formula	space group	functional	remark	cell volume V (Z = 1) [Å³]
SrCdAsI	Pmm2	SevenNet-l3i5+D3(BJ) (machine-learned potential)	doubtful: it relaxed to a cell whose proportions differ from the given one's by over 8%	158.9